{"formula": "CaLaNi2Si4 (calcium lanthanum nickel silicide)", "sg": "Amm2, orthorhombic", "xc": "SevenNet-l3i5 (machine-learned potential)", "lowest optical phonon at the zone centre (negative if imaginary) [cm⁻¹]": 77.86}
{"formula": "Hf2S2Se4Sn", "sg": "P3m1, trigonal", "case": "uniaxial strain ε = -1% along [11-20]", "xc": "DD-r²SCANH+SOC", "calculated band gap [eV]": 1.01}
{"formula": "K2AgPuCl8 (potassium silver plutonium chloride)", "sg": "P2/m, monoclinic", "xc": "r²SCAN+rVV10", "volume [Å³ per atom]": 30.0}
{"formula": "Cl6HOs", "sg": "P-1, triclinic", "xc": "r²SCAN+rVV10", "volume [Å³ per atom]": 22.2}
{"formula": "Li-Mg-Tl compound Li2MgTl", "sg": "Fm-3m, cubic", "xc": "r²SCAN", "states at Fermi level with spin-orbit coupling [per eV per atom]": 0.30}
{"formula": "1T-HfS2", "sg": "P-3m1, trigonal", "case": "small hole polaron", "xc": "r²SCAN+rVV10", "remark": "no self-trapped carrier was found", "trapping energy [eV]": 0.00}
{"formula": "BaSrO2 (barium strontium oxide)", "sg": "R-3m, rhombohedral", "case": "La-for-Sr substitution (La_Sr), at the chemical potential limit most favorable to the defect", "xc": "r²SCAN with HSE06 band edges", "formation energy with Fermi level at valence band top (charge +1) [eV]": -3.85, "formation energy with Fermi level at valence band top (charge 0) [eV]": 0.14}
{"formula": "Fe2B(001) deposited on CdCN2(01-12)", "xc": "r²SCAN+rVV10 with HSE06 band edges", "remark": "this method failed a lab check: a barrier's change between two metals on one substrate", "electron barrier [eV]": 1.18, "hole barrier [eV]": 2.42}
{"formula": "Y-Ta-Ru compound YTaRu2", "sg": "Fm-3m, cubic", "xc": "r²SCAN", "formation energy [eV per atom]": -0.37}
{"formula": "Cu3O2(SeO4)", "sg": "Cmcm", "xc": "r²SCAN+U", "field gradient Vzz (Se) [×10²¹ V/m²]": -7.02, "field gradient's asymmetry (Se)": 0.57}
{"formula": "low quartz (O2Si)", "xc": "PET-OMAD-S (machine-learned potential)", "lowest optical phonon at the zone centre (negative if imaginary) [cm⁻¹]": 119.8}
{"formula": "Mn5Si3-type Si3Y5", "xc": "MACE-MPA-0 (a learned potential that was trained on PBE), at its own relaxed structure and not DFT's", "formation energy [eV per atom]": -0.72}